Computed values

| crystal | space group | system | method | result |
|---|---|---|---|---|
| C<sub>6</sub>H<sub>16</sub>Cl<sub>2</sub>N<sub>2</sub>O<sub>3</sub> | P2<sub>1</sub> | - | r2SCAN+rVV10 | m*<sub>DOS</sub> (electrons) 1.1 m₀; CB effective density of states at room temperature 2.9e+19 cm^-3; gap to the next-higher conduction band 0.64 eV; hole effective mass m<sub>p</sub>* 8.1 m₀; m<sub>dh</sub>* 9.2 m₀; N<sub>v</sub> at room temperature 7e+20 cm^-3 |
| Ag (111)/NaHoS<sub>2</sub> (0001) junction, fit 2 | - | - | r2SCAN+rVV10 | shortest distance across the interface 2.87 Å; interface dipole Δ 1.58 eV |
| La3As2Te | C2/m | - | r²SCAN | volumetric mass density 6.16 g/cc; formation energy with respect to competing phases 8 meV per atom; cohesive energy 5.19 eV atom⁻¹; density of states at the Fermi energy 0.35 per eV per atom |
| La2FePtSi4 | Amm2 | - | r²SCAN | magnitude of the spin contribution to the iron magnetic moment in the presence of SOC 2.32 μB |
| Hf<sub>5</sub>ScSi<sub>4</sub> | P4/m | - | r²SCAN | rigidity modulus 101 GPa; Young's modulus 244 GPa; transverse contraction ratio 0.21; volumetric mass density 9.64 g/cc; bulk modulus B 140 GPa; universal anisotropy index A^U 0.29 |
| LaPtGa2Al | Imm2 | - | r²SCAN | mean atomic volume 20 Å³/atom |
| PtBaCl<sub>6</sub> | R-3m | - | r2SCAN+rVV10 | mean atomic volume 25 Å³/atom |
| SeS<sub>2</sub> | C2 | - | r2SCAN and r2SCAN+rVV10 | max. EO coefficient r<sub>ij</sub> 14.8 pm/V; maximum electro-optic figure of merit n³r 195 pm/V; largest n³r divided by the dielectric constant along the field 32.9 pm/V |
| MoW<sub>2</sub>Te<sub>6</sub> | P3m1 | - | r2SCAN+rVV10 | W 5d orbital occupancy per atom 5.2; VBM-referenced center of mass of the occupied W 5d partial DOS -2.44 eV; Mo 4d orbital occupancy per atom 5.4; VBM-referenced center of mass of the occupied Mo 4d partial DOS -2.37 eV; Te 5s orbital occupancy per atom 1.8; VBM-referenced center of mass of the occupied Te 5s partial DOS -11.41 eV |
| Cr<sub>2</sub>Ba<sub>2</sub>CsH<sub>11</sub> | I4/mmm | - | r2SCAN shifted to the HSE06 gap | n(0) 1.80; optical permittivity ε<sub>opt</sub> 3.25; index of refraction n for 589 nm light 1.84; Δn (long-wavelength limit) 0.006; birefringence value (Δn) at λ = 589 nm 0.004; Abbe coefficient 27 |
| Ta<sub>2</sub>ScSr<sub>3</sub>O<sub>9</sub> | P-3m1 | - | r²SCAN | absorptive part of the interband relative permittivity at 0.5 eV 0.40; absorptive part of the interband relative permittivity at 0.75 eV 0.09; absorptive part of the interband relative permittivity at 1 eV 0.04; absorptive part of the interband relative permittivity at 1.25 eV 0.15; absorptive part of the interband relative permittivity at 1.5 eV 0.43; absorptive part of the interband relative permittivity at 2 eV 0.50 |
| C13H10N2O2 | P-1 | - | r2SCAN+rVV10 | m*<sub>DOS</sub> (electrons) 11 m₀; CB effective density of states at room temperature 9.6e+20 cm^-3; gap to the next-higher conduction band 0.00 eV; hole effective mass m<sub>p</sub>* 3.4 m₀; m<sub>dh</sub>* 7.4 m₀; N<sub>v</sub> at room temperature 5e+20 cm^-3 |
| ZrHf<sub>4</sub>C<sub>4</sub> | P-1 | (2 2 -1) face | r²SCAN | surface formation energy 2.0 J m⁻² |
| Y<sub>6</sub>TeSe<sub>5</sub> | C2/m | - | r2SCAN+rVV10 | B<sub>0</sub> 80 GPa |
| Nb2O2(Se2O5)(SeO3)2 | Pc | - | r²SCAN | calculated energy gap 2.8 eV |
| Ba2Fe(HP2O7)(P2O7) | P1 | - | r2SCAN+U | m*<sub>DOS</sub> (electrons) 21 m₀; CB effective density of states at room temperature 2.4e+21 cm^-3; spacing of the two lowest conduction bands in the spin channel of the CBM 0.01 eV; energy offset to the CBM of the other spin channel 3.31 eV; hole effective mass m<sub>p</sub>* 11 m₀; m<sub>dh</sub>* 6.7 m₀ |